With DFT-HSE06, we obtain for Mo2SrRaO8 in P-3m1, no. 164 a ΔHf of -2.5 eV/atom.
With PET-MAD-S 1.6 (machine-learned potential), we obtain for PdLiKBr4 in Pmmm, no. 47 a ΔHf of -1.3 eV/atom.
With DFT-r2SCAN, we obtain for ZnMg2O3 in P-3m1, no. 164 a ΔHf of -2.5 eV/atom.
Calculations on BeYB4 in Pbam, no. 55 with DFT-r2SCAN yield a ΔHf of -0.5 eV/atom.
With HSEsol, we obtain for AgYTe2 in R-3m, no. 166 a ΔHf of -1.0 eV/atom.
With DFT-r2SCAN, we obtain for BaCN2 in I4/mcm, no. 140 a ΔHf of -0.9 eV/atom. Experimentally, BaCN2 (phase not stated) has a formation enthalpy of -63.6 kcal/mol (298 K).
Calculations on LiPt2Al in Fm-3m with DFT-r2SCAN yield a ΔHf of -1.0 eV/atom.
Calculations on GaMg2CaN3 in Cm, no. 8 with DFT-r2SCAN yield a ΔHf of -0.8 eV/atom.